DFT results

Task: estimate the r2SCAN+rVV10 result for Cs3PaSc3Se8 (#166).
Answer: absolute value of the nuclear quadrupole coupling constant of scandium 1.80 MHz and highest NQR transition frequency for Sc 0.378 MHz

Task: estimate the r2SCAN result for the (100) surface of Cu9Al27As17PSe18 (Pmm2) (remark: may be polar).
Answer: surface energy γ 0.73 J/m2

Q: What does r2SCAN give for PtY3 (#63)?
A: The net magnetization is 0.34 μB/atom.

Task: estimate the r2SCAN result for Ge4Ni15Ti (#123).
Answer: CIELAB lightness 84, CIELAB red-green coordinate a* 1, color parameter b* 6 and C* value in CIELAB color space 6

Q: What does r2SCAN give for the Cs6O7Ti2(101) surface (#14)?
A: The surface energy γ is 0.23 J/m2.

Q: What does r2SCAN-L give for GeHfO3 (#160)?
A: The calculated energy band gap is 3.81 eV.

Task: estimate the r2SCAN+U result for BaF7MgV (#14).
Answer: fully spin-polarised energy range at the top of the valence band 2.76 eV and opposite-spin conduction band edge above the CBM 1.25 eV

Q: What does r2SCAN give for the A15 AuZr3(211) surface?
A: The surface energy γ is 1.83 J/m2.

Task: estimate the r2SCAN result for ordered SrMg0.75Zn0.25 (#123).
Answer: average interband contribution to Im(ε) in the 800–2500 nm range 20

Task: estimate the r2SCAN result for BBr2O3RbZn2 (#155).
Answer: electron polaron coupling constant α 2.73, stabilisation energy of the electron polaron 90 meV, polaronic electron mass 0.76 mₑ, Fröhlich coupling constant α for holes 7.34 and effective LO phonon energy ħω_LO 32 meV

Task: estimate the r2SCAN result for Si_Ti in a-O-Ti (33.3 at.% Ti, balance O) (mean across sites) (remark: the same calculation in HSE06 failed its lab check; a learned potential made the glass).
Answer: (+/0) donor level above the valence band 0.28 eV, (0/−) acceptor level above the valence band 2.90 eV and (−/2−) double acceptor level above the valence band 3.04 eV

Q: What does r2SCAN + SOC give for FeNi2Pd9 (P4/mmm)?
A: The spin magnetization μ₀M is 0.58 T.